First-principles data

| Crystal | Symmetry | Case | Method | Remark | Formation energy with Fermi level at valence band top (charge +2) [eV] | Formation energy with Fermi level at valence band top (charge +1) [eV] | Formation energy with Fermi level at valence band top (charge 0) [eV] |
|---|---|---|---|---|---|---|---|
| BGO (Bi$_{4}$Ge$_{3}$O$_{12}$) | - | V$_{O}$ center, in the growth that favours it most | r2SCAN with HSE06 band edges | further charges may be stable | -2.75 | -0.47 | 1.11 |
| chalcopyrite CuInSe2 | I-42d | interstitial In, in the growth that favours it most | r2SCAN with HSE06 band edges | further charges may be stable | 1.53 | 1.84 | 2.59 |